Simulation summary

BaCuS$_{2}$ (P4/nmm) was studied in DFT-r2SCAN, where its wavelength (dip in reflectance) equals 550 nm and its reflectance (dip in reflectance) equals 10 %.
Within DFT-HSE06, Fe(C$_{4}$H$_{8}$O$_{2}$)Cl$_{2}$·2H$_{2}$O (P2$_{1}$/c) is found to have a theoretical least direct gap of 4.11 eV.
Br incorporated on the S sublattice (BrS) (site 5 of 5) in ordered Cd$_{0.5}$Zn$_{0.5}$S$_{0.625}$Te$_{0.375}$ (P3m1) (substituted fraction x = 1/15) was studied in MACE-MPA-0 (machine-learned potential), where its substitution energy equals -0.20 eV.
Fm-3m MnSe(100) on Cmc21 K2Se3(010) was studied in r2SCAN+rVV10 with HSE06 band edges, where its valence offset (film less substrate) equals 1.01 eV and its conduction offset (film less substrate) equals 1.72 eV.